## Sr (101̄1) [P6₃/mmc] grown on Ba₂CaWO₆ (001) [I4/m]
r2SCAN+rVV10 results
shortest nearest-neighbor distance across the interface: 2.46 angstrom
interface dipole potential step ΔV: 0.431 eV

## LaTe (100) [Fm3̄m] grown on Cu₂ZnGeS₄ (001) [I4̄2m]
r2SCAN+rVV10 results
shortest nearest-neighbor distance across the interface: 2.59 angstrom
interface dipole potential step ΔV: -1.75 eV

## Ta (110) [Im3̄m] grown on CdTe (110) [F4̄3m]
r2SCAN+rVV10 results
shortest nearest-neighbor distance across the interface: 2.78 angstrom
interface dipole potential step ΔV: 1.09 eV

## Zr (101̄0) [P6₃/mmc] grown on ZrO₂ (001) [P4₂/nmc]
r2SCAN+rVV10 results
shortest nearest-neighbor distance across the interface: 2.15 angstrom
interface dipole potential step ΔV: -0.301 eV

## Pt (111) [Fm3̄m] grown on Sr₂GeSe₄ (010) [Ama2]
r2SCAN+rVV10 results
shortest nearest-neighbor distance across the interface: 2.39 angstrom
interface dipole potential step ΔV: 2.60 eV

## I4/mcm Cr5B3(101) on Immm Na2PtO2(010)
r2SCAN+rVV10 results
shortest nearest-neighbor distance across the interface: 1.36 angstrom
interface dipole potential step ΔV: 2.02 eV

## YMg (100) [Pm3̄m] grown on SrBi₂Ta₂O₉ (100) [Cmc2₁]
r2SCAN+rVV10 results
shortest nearest-neighbor distance across the interface: 1.90 angstrom
interface dipole potential step ΔV: -2.03 eV

## P63/mmc Ti2GaN(0001) on R-3m KLaS2(0001), fit 2
r2SCAN+rVV10 results
shortest nearest-neighbor distance across the interface: 3.53 angstrom
interface dipole potential step ΔV: 2.21 eV